{"compound": "SrPdIn5", "space_group": "P4/mmm", "method": "r2SCAN meta-GGA", "remark": "metallic, and in good metals electrons carry most of the heat", "bulk over shear modulus": 1.91, "longitudinal sound speed [km/s]": 3.50, "transverse sound speed [km/s]": 1.94, "mean sound speed [km/s]": 2.16, "Debye temperature [K]": 220, "minimum lattice thermal conductivity [W/(m K)]": 0.48}
{"compound": "HgZnCdSe3", "space_group": "Cc", "system": "-1% uniaxial strain along [010]", "method": "r2SCAN meta-GGA", "volume [Å³ per atom]": 27}
{"compound": "Be2ZnSe2Te", "space_group": "I-4m2, tetragonal", "method": "r2SCAN+SOC", "hole mass (harmonic mean over directions) [m_e]": 0.309}
{"compound": "InVF2", "space_group": "R-3m, rhombohedral", "method": "r2SCAN+U+rVV10", "field gradient Vzz (In) [×10²¹ V/m²]": 14.9, "field gradient's asymmetry (In)": 0.08, "quadrupole coupling size (In) [MHz]": 278, "highest NQR line (In) [MHz]": 46.3, "field gradient Vzz (V) [×10²¹ V/m²]": 1.28, "field gradient's asymmetry (V)": 0.23}
{"compound": "BaZn(PO4)F", "space_group": "P21/c, monoclinic", "method": "r2SCAN meta-GGA", "shear modulus [GPa]": 28, "Young's modulus [GPa]": 71}
{"compound": "Nb2In", "space_group": "I4/mmm, tetragonal", "method": "r2SCAN meta-GGA", "net magnetic moment [μB per atom]": 0.0}
{"compound": "wurtzite beryllium selenide", "space_group": "P63mc, hexagonal", "experiment": "BeSe (F-43m): band gap 4.2 eV", "method": "DFT (PBEsol)", "calculated band gap [eV]": 3.1}
{"compound": "Fm-3m Rh(111) on R-3m Ba3P2O8(0001)", "method": "r2SCAN+rVV10", "shortest distance across [Å]": 2.72, "interface dipole [eV]": 2.93}
{"compound": "TaAu3Zn2", "space_group": "P4/mmm, tetragonal", "method": "HSEsol", "volume [Å³ per atom]": 16}
{"compound": "SrCa2Pd6PtB2", "space_group": "R-3m", "method": "r2SCAN meta-GGA", "volume [Å³ per atom]": 17}
{"compound": "YMnSe3", "space_group": "Pnma", "method": "r2SCAN meta-GGA", "shear modulus [GPa]": 29.0, "Young's modulus [GPa]": 76.9, "Poisson ratio": 0.32, "density [g/cm³]": 5.88, "hydrostatic bulk modulus [GPa]": 71.1, "universal anisotropy index": 0.51}
{"compound": "BaNb3S6", "space_group": "P63/mcm", "method": "r2SCAN meta-GGA", "states at the Fermi level per eV per atom of its element (Ba 5d)": 0.098, "states at the Fermi level per eV per atom of its element (Nb 4d)": 0.95, "states at the Fermi level per eV per atom of its element (S 3p)": 0.092}